First-principles data

Crystal & Space group & Method & Remark & Result \\
\hline
TiCl3 & C2/m & r²SCAN+rVV10 & - & volume of the unit cell 364.3 Å³; number of atoms in the cell 16 \\
strontiofluorite (F$_2$Sr) & - & PBE+D3(BJ) & - & volume of the unit cell 194.8 Å³; number of formula units Z 4 \\
bcc Hf & - & optB88-vdW & - & volume of the unit cell (2 atoms) 44.22 Å³ \\
Cl$_3$CsPd & Pm-3m & r²SCAN+rVV10 & - & volume of the unit cell 124.7 Å³; number of formula units Z 1; volume per atom 24.93 Å³ \\
Cs$_2$F$_5$OV & Imm2 & r²SCAN+rVV10 & - & volume of the unit cell (Z = 2) 430.6 Å³ \\
Zr2Pt3Zn & P4/mmm & r²SCAN & - & volume of the unit cell (6 atoms) 103.6 Å³; volume per atom 17.26 Å³ \\
La$_7$P$_2$Zn & Pmc2$_1$ & r²SCAN+rVV10 & - & volume of the unit cell 601.0 Å³; number of formula units Z 2 \\
Hg$_3$Tl & Pm-3m & r²SCAN & - & volume of the unit cell (4 atoms) 109.2 Å³ \\
TaWVRu & F-43m & MACE-MPA-0 (machine-learned potential) & - & volume of the unit cell (16 atoms) 245.9 Å³ \\
AlInSb$_2$ & P-4m2 & HSE & - & volume of the unit cell (4 atoms) 128.1 Å³ \\
Ag$_4$Mg$_5$Pt & P4/mmm & r²SCAN & - & volume of the unit cell (Z = 1) 175.1 Å³; volume per atom 17.51 Å³ \\
Ba$_3$O$_9$Sc$_4$ & R-3 & r²SCAN & - & volume of the unit cell (hexagonal axes, 48 atoms) 691.2 Å³; volume per atom 14.40 Å³ \\
CdFe$_2$O$_4$ & I4$_1$/amd & MACE-MPA-0 (machine-learned potential) & doubtful & volume of the unit cell 347.3 Å³; number of atoms in the cell 28; volume per atom 12.40 Å³ \\
O$_4$ScY & Cm & r²SCAN & - & volume of the unit cell 141.3 Å³; number of atoms in the cell 12; volume per atom 11.78 Å³ \\
Tl2Nb2O7 & Ima2 & r²SCAN & - & volume of the unit cell (Z = 4) 612.0 Å³ \\
Ge5S2Se3 & Immm & MACE-MPA-0 (machine-learned potential) & - & volume of the unit cell (20 atoms) 435.3 Å³ \\
Nb2CAs MAX phase & P63/mmc & GGA-PBEsol & - & volume of the unit cell (Z = 2) 112.2 Å³ \\
AlIn$_2$N$_3$ & Cc & r²SCAN & - & volume of the unit cell (24 atoms) 327.4 Å³ \\
ThCd2 & P6/mmm & r²SCAN & - & volume of the unit cell 76.51 Å³; number of atoms in the cell 3 \\
Cs$_4$O$_4$Rh & C2/m & SevenNet-l3i5 (machine-learned potential) & - & volume of the unit cell 458.2 Å³; number of formula units Z 2; volume per atom 25.46 Å³ \\
BCNa & P-6m2 & r²SCAN & - & volume of the unit cell (3 atoms) 28.40 Å³ \\
AgAu$_2$SrZn$_2$ & P-3m1 & r²SCAN & - & volume of the unit cell 124.2 Å³; number of formula units Z 1 \\
CsF$_2$IPb & Pmmm & GGA-PBE & - & volume of the unit cell 323.0 Å³; number of formula units Z 2 \\
La$_2$MnRu$_3$ & R-3m & SevenNet-l3i5 (machine-learned potential) & - & volume of the unit cell (hexagonal axes, Z = 3) 339.2 Å³ \\
InLiMg$_2$ & Cmcm & r²SCAN & - & volume of the unit cell 333.1 Å³; number of atoms in the cell 16 \\
Ga$_5$N$_6$Sc & P-4m2 & r²SCAN & - & volume of the unit cell (12 atoms) 143.2 Å³; volume per atom 11.93 Å³ \\
HfNbC2 & R-3m & GGA-PBE & - & volume of the unit cell (hexagonal axes, 12 atoms) 142.5 Å³ \\
La$_2$NaTe$_4$Tl & P2/m & B3LYP & - & volume of the unit cell 312.4 Å³; number of formula units Z 1; volume per atom 39.05 Å³ \\
NaLiCu2O4 & P2/m & r²SCAN+U & - & volume of the unit cell 82.56 Å³; number of atoms in the cell 8; volume per atom 10.32 Å³ \\
O$_6$RuSr$_4$ & R-3c & r²SCAN & - & volume of the unit cell (hexagonal axes, Z = 6) 976.1 Å³; volume per atom 14.79 Å³ \\
BaNi$_2$O$_6$Ti & Cm & r²SCAN+U & - & volume of the unit cell 1861 Å³; number of formula units Z 16 \\
Bi$_2$O$_{12}$Pb$_3$Si$_3$ & P6$_3$/m & r²SCAN & - & volume of the unit cell (40 atoms) 586.0 Å³ \\